Calculated properties

[DFT-r2SCAN] CaFe2Ge2 (C2/m): EFG tensor eigenvalue V_zz for Ge = 7.23 ×10²¹ V/m², (V_xx − V_yy)/V_zz at the Ge site = 0.01, absolute value of eQV_zz/h at the germanium nucleus = 34.3 MHz, Ge NQR frequency ν_NQR (highest line) = 5.71 MHz
[DFT-HSE06] GaBAsSb (I2₁2₁2₁, No. 24): atomic volume = 20.2 A^3/atom
[r2SCAN+U] BaFe2(PO4)2 (P1): dν/dP of the highest-wavenumber mode = 6.4 cm-1/GPa, γ_i of the highest-frequency mode = 0.36, minimum mode Grüneisen parameter for frequencies at or above 50 cm-1 = 0.0, volumetric elastic modulus = 66 GPa
[DD-RSH-CAM] Bi₄(P₂Se₆)₃ (P1̄, No. 2), I-on-Se substitution, lattice site 2i, frac. coords [0.39, 0.83, 0.93]: (+/−) transition level above the valence band = 1.54 eV, (+/−) transition level below the conduction band = 0.61 eV